DFT (r2SCAN) gives Si at infinite dilution in cubic Al2 C1 Nb3 in P4132 (remark: it replaces Al) a solution energy at the solubility limit of 0.92 eV and a ΔV of -3.1 Å³ per solute atom.

DFT (r2SCAN) predicts that a dilute Ga solute in MnAl12 in Im-3 (remark: it replaces Al) has a solution energy at the solubility limit of 0.07 eV and a ΔV of 0.5 Å³ per solute atom.

DFT (r2SCAN) gives the dilute point defect B_N in delta-niobium(III) nitride a solution energy at the solubility limit of -0.03 eV and a ΔV of 3.1 Å³ per solute atom.

DFT (r2SCAN) gives Cu at infinite dilution in orthorhombic Fe1 Pd2 Se2 in Ibam (remark: it replaces Fe) a solution energy at the solubility limit of 0.43 eV and a ΔV of -0.3 Å³ per solute atom.

DFT (r2SCAN) predicts that Pt at infinite dilution in tetragonal moly disilicide (remark: it replaces Mo) has a solution energy at the solubility limit of 2.29 eV and a ΔV of 2.3 Å³ per solute atom.

DFT (r2SCAN) predicts that Mn at infinite dilution in tetragonal Co4 Pt5 in I4/mmm (remark: it replaces Co) has a solution energy at the solubility limit of 0.43 eV, a ΔV of 4.5 Å³ per solute atom and a magnetic moment m of the solute of -3.9 Bohr magnetons.

DFT (r2SCAN) gives Si at infinite dilution in rhombohedral Ni3 Rh3 S8 in R-3m (remark: it replaces Rh) a solution energy at the solubility limit of 0.10 eV and a ΔV of 0.6 Å³ per solute atom.